Calculated properties

BiCuP2Se6 (P-31c, #163) | r2SCAN+rVV10 | density: 5.45 g/cm3
Bi2O2(TeO3) (Aem2), Bi vacancy, site 4c at 0.38 0.25 0.48 | r2SCAN+rVV10 with HSE06 band edges (remark: further charges may be stable) | (2+/+) level relative to the valence band maximum: 0.27 eV | (2+/+) level's depth below the conduction band minimum: 2.88 eV | (+/-) level relative to the valence band maximum: 1.23 eV | (+/-) level's depth below the conduction band minimum: 1.92 eV | (-/3-) level relative to the valence band maximum: 1.28 eV | (-/3-) level's depth below the conduction band minimum: 1.86 eV
TaVO4 (C2/m, #12) | r2SCAN+U (remark: without LO-TO splitting) | highest-frequency Γ mode without LO–TO splitting: 875 cm-1
Cd4BeS5 (I-4, #82), interstitial Be | r2SCAN with HSE06 band edges (remark: further charges may be stable) | (2+/+) level relative to the valence band maximum: 2.47 eV | (2+/+) level's depth below the conduction band minimum: 0.13 eV | (+/0) level relative to the valence band maximum: 2.56 eV | (+/0) level's depth below the conduction band minimum: 0.03 eV
Sr3Co(CN)3 (P63/m, #176), substitutional Si impurity at the N site, at the allowed chemical potentials that minimize its formation energy | r2SCAN with HSE06 band edges (remark: further charges may be stable) | formation energy ΔEf with the Fermi level at the center of the bandgap: 2.84 eV
Ca2Cu2PAs (P-6m2, #187), -1.6% axial strain in the [1-100] direction | r2SCAN | strain averaged over the two transverse directions: 0.412 %
C2H10Ce2F10N2 (C2/c, #15), holes | r2SCAN+SOC (remark: The holes are so heavy that they may hop rather than move in bands, which the calculation assumes) | Seebeck coefficient at 900 K and a carrier concentration of 1e+18 cm⁻³: 884 μV K⁻¹ | Seebeck coefficient at 900 K and a carrier concentration of 1e+19 cm⁻³: 686 μV K⁻¹ | Seebeck coefficient at 900 K and a carrier concentration of 1e+20 cm⁻³: 487 μV K⁻¹ | Seebeck coefficient at 900 K and a carrier concentration of 1e+21 cm⁻³: 290 μV K⁻¹
SrGa2O4 (P21/c, #14), substitutional Tb impurity at the Sr site, at (0.46, 0.74, 0.15), Wyckoff 4e, for the growth condition that minimizes the defect's E_f | r2SCAN with HSE06 band edges | formation energy at the VBM for charge state +1: -2.92 eV | formation energy at the VBM for charge state 0: 1.96 eV
H3BOF4 (P-1) | r2SCAN+D3(BJ) | lowest optical phonon frequency at Γ (imaginary shown as negative): 77.37 cm-1
Zr8C2N (C2/m, #12) | r2SCAN | avg. Bader vol. (Zr): 19.7 Å^3 | avg. Bader vol. (C): 15.4 Å^3 | avg. Bader vol. (N): 12.3 Å^3
CaMn2Ga9 (P6/mmm, #191) | r2SCAN | Vzz(Ca): -0.80 ×10²¹ V/m² | quadrupole asymmetry parameter for calcium: 0.00 | magnitude of CQ(Ca): 0.792 MHz | Ca NQR frequency ν_NQR (highest line): 0.170 MHz | Vzz(Mn): 3.41 ×10²¹ V/m² | quadrupole asymmetry parameter for manganese: 0.00
rutile SnO2 (P42/mnm), H on O's site, in the growth that favours it most | r2SCAN with HSE06 band edges (remark: further charges may be stable) | formation energy ΔEf with the Fermi level at the center of the bandgap: 0.63 eV